r2SCAN gives monoclinic ordered Cd0.3Hg0.1Zn0.6S (Pm, No. 6) a ΔH_f of -0.81 eV/atom.
WC gives orthorhombic ordered Ga0.5Al0.5P0.625As0.375 (Pmm2, No. 25) (remark: doubtful: it includes the strain energy of another functional's geometry) a ΔH_f of -0.44 eV/atom.
HSE06+D3 predicts that orthorhombic SbSiSe (Pnna, No. 52) has a ΔH_f of -0.18 eV/atom.
SevenNet-0 (machine-learned potential) gives tetragonal CaTi2Cu3 (P4/mmm, No. 123) a ΔH_f of -0.10 eV/atom.
r2SCAN+rVV10 gives monoclinic ordered Bi2Se0.5S0.5Te2 (Pm, No. 6) (remark: doubtful: it includes the strain energy of another functional's geometry) a ΔH_f of -0.30 eV/atom.
r2SCAN predicts that tetragonal La2MgNi3P4 (P-4m2, No. 115) has a ΔH_f of -1.04 eV/atom.
PBEsol gives rhombohedral ordered GaP0.2Sb0.8 (R3m, No. 160) a ΔH_f of -0.13 eV/atom.
rSCAN predicts that In2AlPSb2 (I-4m2) has a ΔH_f of -0.26 eV/atom.